Computed values

## CsV3Br12 in R3c
r²SCAN+U+rVV10 results
absolute value of the nuclear quadrupole coupling constant of vanadium: 5.87 MHz
highest nuclear quadrupole resonance frequency of vanadium: 1.26 MHz

## Ti4C2ON in P2/m
DFT-r2SCAN results
absolute value of the nuclear quadrupole coupling constant of nitrogen: 0.164 MHz
highest nuclear quadrupole resonance frequency of nitrogen: 0.151 MHz

## C10H16N2S2 in C2/c
r²SCAN+rVV10 results
absolute value of the nuclear quadrupole coupling constant of sulfur: 31.0 MHz
highest nuclear quadrupole resonance frequency of sulfur: 17.7 MHz

## Mg14ZrNi in P-6m2
DFT-r2SCAN results
absolute value of the nuclear quadrupole coupling constant of nickel: 2.96 MHz
highest nuclear quadrupole resonance frequency of nickel: 1.48 MHz

## Mg2InVN4 in Pmn2_1
DFT-r2SCAN results
absolute value of the nuclear quadrupole coupling constant of indium: 64.1 MHz
highest nuclear quadrupole resonance frequency of indium: 9.92 MHz
principal component of the electric field gradient at the vanadium site: 1.50 ×10²¹ V/m²
EFG asymmetry parameter η at the V site: 0.32
absolute value of the nuclear quadrupole coupling constant of vanadium: 1.89 MHz
highest nuclear quadrupole resonance frequency of vanadium: 0.400 MHz

## Na2CuAsS4 in I-4
DFT-r2SCAN results
absolute value of the nuclear quadrupole coupling constant of arsenic: 12.3 MHz
highest nuclear quadrupole resonance frequency of arsenic: 6.15 MHz
principal component of the electric field gradient at the sulfur site: 21.0 ×10²¹ V/m²
EFG asymmetry parameter η at the S site: 0.14
absolute value of the nuclear quadrupole coupling constant of sulfur: 35.2 MHz
highest nuclear quadrupole resonance frequency of sulfur: 17.6 MHz

## NbOIBrCl in C2
r²SCAN+rVV10 results
absolute value of the nuclear quadrupole coupling constant of oxygen: 1.05 MHz
highest nuclear quadrupole resonance frequency of oxygen: 0.309 MHz
principal component of the electric field gradient at the iodine site: 22.9 ×10²¹ V/m²
EFG asymmetry parameter η at the I site: 0.67
absolute value of the nuclear quadrupole coupling constant of iodine: 381 MHz
highest nuclear quadrupole resonance frequency of iodine: 107 MHz

## Ti4TaBi2 in I4/mcm
DFT-r2SCAN results
absolute value of the nuclear quadrupole coupling constant of tantalum: 933 MHz
highest nuclear quadrupole resonance frequency of tantalum: 180 MHz
principal component of the electric field gradient at the bismuth site: 26.3 ×10²¹ V/m²
EFG asymmetry parameter η at the Bi site: 0.57
absolute value of the nuclear quadrupole coupling constant of bismuth: 268 MHz
highest nuclear quadrupole resonance frequency of bismuth: 43.4 MHz

## KNa2AsBr6 in R3
r²SCAN+rVV10 results
absolute value of the nuclear quadrupole coupling constant of arsenic: 2.73 MHz
highest nuclear quadrupole resonance frequency of arsenic: 1.37 MHz

## ordered Hf0.5Zr1.5Ge in Fmm2
DFT-r2SCAN results
absolute value of the nuclear quadrupole coupling constant of germanium: 63.3 MHz
highest nuclear quadrupole resonance frequency of germanium: 10.6 MHz

## Ti2Cu3Al in P6_3/mmc
DFT-r2SCAN results
absolute value of the nuclear quadrupole coupling constant of copper: 4.73 MHz
highest nuclear quadrupole resonance frequency of copper: 2.43 MHz
principal component of the electric field gradient at the aluminum site: 0.11 ×10²¹ V/m²
EFG asymmetry parameter η at the Al site: 0.00
absolute value of the nuclear quadrupole coupling constant of aluminum: 0.376 MHz
highest nuclear quadrupole resonance frequency of aluminum: 0.113 MHz

## RbK2AgF6 in P2_1/c
DFT-r2SCAN results
absolute value of the nuclear quadrupole coupling constant of potassium: 2.42 MHz
highest nuclear quadrupole resonance frequency of potassium: 1.36 MHz
principal component of the electric field gradient at the silver site: 1.02 ×10²¹ V/m²
EFG asymmetry parameter η at the Ag site: 0.29

## CsGaHP3O10 in C2
DFT-r2SCAN results
absolute value of the nuclear quadrupole coupling constant of gallium: 10.6 MHz
highest nuclear quadrupole resonance frequency of gallium: 5.29 MHz
principal component of the electric field gradient at the hydrogen site: 0.55 ×10²¹ V/m²
EFG asymmetry parameter η at the H site: 0.14
absolute value of the nuclear quadrupole coupling constant of hydrogen: 0.038 MHz
highest nuclear quadrupole resonance frequency of hydrogen: 0.030 MHz

## SrPdSn2Si in I4mm
DFT-r2SCAN results
absolute value of the nuclear quadrupole coupling constant of palladium: 63.8 MHz
highest nuclear quadrupole resonance frequency of palladium: 19.2 MHz
principal component of the electric field gradient at the tin site: 15.6 ×10²¹ V/m²
EFG asymmetry parameter η at the Sn site: 0.60
principal component of the electric field gradient at the silicon site: -3.56 ×10²¹ V/m²
EFG asymmetry parameter η at the Si site: 0.00

## Na3Bi3PaTe8 in R-3m
r²SCAN+rVV10 results
absolute value of the nuclear quadrupole coupling constant of bismuth: 66.2 MHz
highest nuclear quadrupole resonance frequency of bismuth: 10.6 MHz

## Mg2Ir2PdZn5 in P4/mbm
DFT-r2SCAN results
absolute value of the nuclear quadrupole coupling constant of palladium: 24.7 MHz
highest nuclear quadrupole resonance frequency of palladium: 7.40 MHz

## Mn3Co4As in I4/mmm
DFT-r2SCAN results
absolute value of the nuclear quadrupole coupling constant of arsenic: 6.08 MHz
highest nuclear quadrupole resonance frequency of arsenic: 3.04 MHz

## Sr2PdIn3 in P6_3/mmc
DFT-r2SCAN results
absolute value of the nuclear quadrupole coupling constant of palladium: 9.54 MHz
highest nuclear quadrupole resonance frequency of palladium: 2.86 MHz
principal component of the electric field gradient at the indium site: -8.02 ×10²¹ V/m²
EFG asymmetry parameter η at the In site: 0.59
absolute value of the nuclear quadrupole coupling constant of indium: 150 MHz
highest nuclear quadrupole resonance frequency of indium: 24.2 MHz

## LiInThTe3 in Cmcm
r²SCAN+rVV10 results
absolute value of the nuclear quadrupole coupling constant of indium: 59.7 MHz
highest nuclear quadrupole resonance frequency of indium: 9.80 MHz
principal component of the electric field gradient at the thorium site: -7.69 ×10²¹ V/m²
EFG asymmetry parameter η at the Th site: 0.96
absolute value of the nuclear quadrupole coupling constant of thorium: 578 MHz
highest nuclear quadrupole resonance frequency of thorium: 154 MHz

## Li2CrTiO4 in Pnma
r²SCAN+U results
absolute value of the nuclear quadrupole coupling constant of titanium: 34.6 MHz
highest nuclear quadrupole resonance frequency of titanium: 7.38 MHz

## 2H-NbS2 in P63/mmc
r²SCAN+rVV10 results
absolute value of the nuclear quadrupole coupling constant of sulfur: 6.02 MHz
highest nuclear quadrupole resonance frequency of sulfur: 3.01 MHz

## LaCo2In in Pmma
DFT-r2SCAN results
absolute value of the nuclear quadrupole coupling constant of indium: 75.0 MHz
highest nuclear quadrupole resonance frequency of indium: 12.5 MHz

## TiMoAl2 in P4/mmm
DFT-r2SCAN results
absolute value of the nuclear quadrupole coupling constant of molybdenum: 1.10 MHz
highest nuclear quadrupole resonance frequency of molybdenum: 0.330 MHz
principal component of the electric field gradient at the aluminum site: -2.37 ×10²¹ V/m²
EFG asymmetry parameter η at the Al site: 0.03
absolute value of the nuclear quadrupole coupling constant of aluminum: 8.42 MHz
highest nuclear quadrupole resonance frequency of aluminum: 2.53 MHz

## Sr2YRuO6 in Fm-3m
DFT-r2SCAN results
absolute value of the nuclear quadrupole coupling constant of oxygen: 2.53 MHz
highest nuclear quadrupole resonance frequency of oxygen: 0.760 MHz